DFT results

[DFT (PBEsol)] Y3Tl [Pm-3m, #221]: volume of the conventional unit cell (Z = 1) = 109.5 Å³
[DFT (PBEsol)] ZrNbN2 [P4/mmm]: volume of the conventional unit cell = 44.51 Å³, number of atoms in the cell = 4, volume per atom = 11.13 Å³
[r2SCAN+rVV10] ZnAs2 [C2221]: volume of the conventional unit cell (Z = 4) = 287.0 Å³
[r2SCAN+rVV10] AgNi2InSb [P3m1, #156]: volume of the conventional unit cell = 83.80 Å³, number of atoms in the cell = 5, volume per atom = 16.76 Å³
[DFT (PBE)] Y2MgGe2 [P4/mbm, #127]: volume of the conventional unit cell (10 atoms) = 225.5 Å³
[RPBE] MoAg [Cmmm, #65]: volume of the conventional unit cell (4 atoms) = 67.40 Å³
[PET-OMat-S (machine-learned potential)] Ba2SrMg2As4 [C2/m, #12]: volume of the conventional unit cell (18 atoms) = 524.1 Å³
[PBEsol+D3(BJ)] KSe3Br [R3m, #160]: volume of the conventional unit cell (hexagonal axes, 15 atoms) = 459.6 Å³
[DFT (PBE)] Fe8Ni15C6 [Fm-3m, #225]: volume of the conventional unit cell (Z = 4) = 1110 Å³
[r2SCAN meta-GGA] La6BiSe8 [Fm-3m]: volume of the conventional unit cell (Z = 4) = 1812 Å³
[r2SCAN+rVV10] Tl2HgTe2 [P21/c, #14]: volume of the conventional unit cell (10 atoms) = 354.1 Å³
[DFT (PBEsol)] NbGaF3 [Pm-3m, #221]: volume of the conventional unit cell (Z = 1) = 74.10 Å³, volume per atom = 14.82 Å³
[PET-OMat-S (machine-learned potential)] NbAl [Cmme]: volume of the conventional unit cell = 137.7 Å³, number of atoms in the cell = 8
[r2SCAN meta-GGA] Ag2MgSiTe4 [I-42m]: volume of the conventional unit cell (Z = 2) = 500.2 Å³
[SevenNet-l3i5 (machine-learned potential)] Sc4CoCu3 [P4/mmm]: volume of the conventional unit cell (Z = 1) = 134.3 Å³, volume per atom = 16.79 Å³
[DFT (PBEsol)] MoGa2 [P63/mmc]: volume of the conventional unit cell = 196.3 Å³, number of atoms in the cell = 12
[BEEF-vdW] WHf2S2Se4 [C2, #5]: volume of the conventional unit cell = 436.5 Å³, number of formula units Z = 2
[r2SCAN+U] Li5NiCo3Si3O12 [Pc, #7]: volume of the conventional unit cell = 495.4 Å³, number of formula units Z = 2
[r2SCAN meta-GGA] LiNbO3-type MgSnO3: volume of the conventional unit cell (hexagonal axes, 30 atoms) = 333.6 Å³
[r2SCAN meta-GGA] Au4AgIn [C2/m, #12]: volume of the conventional unit cell (12 atoms) = 217.3 Å³
[DFT (PBEsol)] NiAu2Sn4 [C2/m, #12]: volume of the conventional unit cell = 302.3 Å³, number of atoms in the cell = 14
[PBE+U] KNiTlF6 [Imma, #74]: volume of the conventional unit cell (Z = 4) = 651.2 Å³
[r2SCAN meta-GGA] SrZn [Cmcm, #63]: volume of the conventional unit cell = 250.5 Å³, number of atoms in the cell = 8
[MACE-MPA-0 (machine-learned potential)] MoRu3Ge4 [R3]: volume of the conventional unit cell (hexagonal axes, 24 atoms) = 354.4 Å³